Computed values

Q: What does HSE06 hybrid DFT give for CuScS₂ (I4̄2d, No. 122)?
A: The volume of the conventional unit cell is 340.6 Å³, the number of formula units Z is 4 and the volume per atom is 21.29 Å³.